Computed values

We ran SevenNet-0+D3(BJ) (machine-learned potential) on ordered TlOCl0.5Br0.5 (space group Pmm2, orthorhombic) and found that its unit cell volume is 140.4 Å³, its number of atoms in the cell is 6 and its volume per atom is 23.39 Å³.
When Li5O4Rh (space group C2/m, monoclinic) is calculated with r2SCAN, the unit cell volume is 198.4 Å³ and the number of atoms in the cell is 20.